Calculated properties

rhombohedral Sc₈C₃O (R3̄m, No. 166) was studied in DFT (r2SCAN), where its ρ × λ (worst axis) equals 73.1 ×10⁻¹⁶ Ω m².

tetragonal Al₅NiSc (P4/mmm, No. 123) was studied in DFT (r2SCAN), where its ρ × λ (worst axis) equals 29.5 ×10⁻¹⁶ Ω m².